First-principles data

We ran DFT-r2SCAN on AsTeS2 in P1 and found that its powder SHG coefficient is 37.7 pm/V, its maximum SHG coefficient d for parallel pump and harmonic polarizations is 75.9 pm/V and its Miller's ratio is 0.119 pm/V.
When Al2Ca3As4 in C2/c is calculated with DFT-HSE06, the calculated direct gap Eg^dir is 1.69 eV.
When AgLaSi in P63/mmc is calculated with DFT-r2SCAN, the bare intraband plasma frequency ħω_p is 1.89 eV, the smallest principal value of unscreened ħω_p is 0.95 eV, the first (lowest) plasmon energy is 12.72 eV, the percentage of solar radiation absorbed by an opaque slab is 50 %, the VLT (10 nm film) is 34 % and the width of the photon-energy range with hyperbolic dispersion is 0.04 eV.
When MoTm2SbO8 in Cmmm is calculated with r2SCAN+U shifted to the HSE06 gap, the refractive index na at 589 nm is 2.40, the index of refraction along b at a wavelength of 589 nm is 2.05 and the refractive index at 589 nm for light polarized along c is 2.34.
We ran DFT-r2SCAN on the (01-12) surface plane of TiMgF6 in R-3 (outermost layer F, subsurface 2 F, from the bulk band edges) and found that its surface electron affinity is 5.2 eV.
We ran r2SCAN+U on Fe4CaRaO8 in P-31m and found that its in-plane electron effective mass m*ab is 20 m0 and its me*[001] is 41 m0.
We ran DFT-r2SCAN on ScGa4N5 in P3m1 (no spin) and found that its volume is 12 Å³ per atom.
We ran DFT-r2SCAN on DyGa6 in P4/nbm and found that its average QTAIM charge of Dy is 1.49 e and its average QTAIM charge of Ga is -0.25 e.
When Mn2Mo3 in P4/mmm is calculated with BEEF-vdW, the calculated bandgap energy is 0.0 eV.
We ran DFT-r2SCAN on CuSc2Sb in Amm2 and found that its CIELAB lightness L* is 72, its color coordinate a* is -4, its color parameter b* is -1 and its chroma C* is 4.
We ran DFT-r2SCAN on MgCu5Al7 in Imm2 and found that its plasma frequency is 5.24 eV, its square root of the mean-square Fermi velocity is 7.68 ×10⁵ m/s, its ρ0λ product is 14.6 ×10⁻¹⁶ Ω m², its minimum plasma frequency is 4.94 eV, its maximum plasma frequency is 5.71 eV and its ρλ product along the best axis is 13.0 ×10⁻¹⁶ Ω m².
When InHgBr in P4/nmm is calculated with r2SCAN+rVV10, the R at λ = 450 nm is 38 %, the R at λ = 550 nm is 35 %, the R at λ = 633 nm is 34 % and the R at λ = 650 nm is 33 %.